We ran DFT-r2SCAN on Ag2CuPtO4 in P2/m (at 300 K) and found that its median phonon MFP for thermal transport is 6.3 nm, its median speed of heat-carrying phonons is 2.5 km/s and its median relaxation time of heat-carrying phonons is 2.6 ps.
When NbRh in P4/mmm (+2.4% shear strain between [100] and [001]) is calculated with HISS, the lowest zone-center optical phonon frequency (negative if imaginary) is 160.3 cm⁻¹.